DFT results

C10H18Cu2N4O10 in P-1, (010) surface, ending in half a plane of H over O, 2 H, half a plane of H and NO by r²SCAN+rVV10 => cleavage energy 34.5 meV/Å², tensile surface stress averaged over directions 0.0 N/m